Calculated properties

According to r²SCANh, Sr2TaNbF14 (Pm) (+1.5% biaxial strain in the (001) plane, other dimensions held) has a calculated min. direct gap of 6.540 eV.
At the r²SCAN with HSE06 band edges level, Sc3Mo/ZrO2 (remark: a learned potential made the glass; doubtful) shows a barrier height Φ_Bp of 4.287 eV.
According to OFR2, hexagonal Nb6FeSb2 (P-62m) (using the Nb6FeBi2 cell parameters) has a density of states within about 0.2 eV of the Fermi energy of 0.735 states/eV per atom.
At the r2SCAN level, tetragonal Ca2AuGe (P4/mmm) shows a L* value of 82, a CIELAB a* of 4, a yellowness (b*) of 13 and a C*_ab of 14.
According to r2SCAN, 6H-perovskite LiBa3Os2O9 has an Os-projected spin moment magnitude from a calculation with spin-orbit coupling of 0.61 μB and a total spin mag. moment incl. SO coupling of 2.98 μB per formula unit.
According to r2SCAN, chalcopyrite CuGaS2 (I-42d) has an electron Fröhlich coupling constant of 0.246, an e⁻ polaron binding energy of 10 meV, an electron-polaron mass m_pol of 0.18 m₀, a Fröhlich polaron coupling constant for holes of 0.487, an E_bind of the hole polaron of 20 meV and a mean LO phonon frequency ω_LO of 41 meV.
According to PBEsol, trigonal Sc3NiPt2 (P-3m1) has an E_form of -0.98 eV per atom.
At the r2SCAN level, rhombohedral CaMnIn4S8 (R3m) shows a largest on-site spin moment (sphere-integrated) of 4.34 μB.
According to r²SCAN+U and HSE06, triclinic Mg2FeTeO6 (P1) (remark: signs depend on the cell's orientation) has a d31 coefficient of -1.0 pC/N, a d32 coefficient of 0.3 pC/N, a d33 coefficient of 0.2 pC/N, a d34 coefficient of -1.8 pC/N, a d35 coefficient of -1.4 pC/N and a d36 coefficient of 1.4 pC/N.
At the HISS level, the (001) face of tetragonal Cu8Sn (I4/mmm) (d_slab = 5.6 Å) (remark: doubtful: it includes the strain energy of another functional's geometry) shows a surface energy of 1.29 J/m2.
At the r2SCAN level, PrFeGe3 (I4mm) shows a square root of the per-axis mean-square displacement (MSD) of Pr at 0 K of 0.036 angstrom, a square root of the per-axis mean-square displacement (MSD) of Fe at 0 K of 0.039 angstrom and a square root of the per-axis mean-square displacement (MSD) of Ge at 0 K of 0.043 angstrom.
At the r2SCAN level, orthorhombic BaCoN3 (Cmcm) shows a density of states at the Fermi level of 0.19 per eV per atom.
At the r²SCAN+rVV10 level, monoclinic Ag2Br4Cl (C2/m) shows an abs. cross section per particle volume (small sphere in water, 400–700 nm) of 13 μm²/μm³ and an abs. cross section per particle volume (small sphere in water, 700–1350 nm) of 4.1 μm²/μm³.
According to vdW-DF, tetragonal MgTiPdIn (P4mm) (using the MgTiCuIn cell parameters) has a density of states within about 0.2 eV of the Fermi energy of 0.927 states/eV per atom and an average band velocity magnitude at E_F of 2.794 10⁵ m/s.
At the r²SCAN+U level, trigonal Ba3NiRu2O9 (P-3m1) shows a bulk modulus of 152 GPa.
According to r²SCAN + spin-orbit coupling, orthorhombic TlMnCl3 (Pnma) has a magnetocrystalline anisotropy energy per unit volume of 0.0016 MJ/m³ and a magnetic anisotropy ΔE of 0.0013 meV per magnetic atom.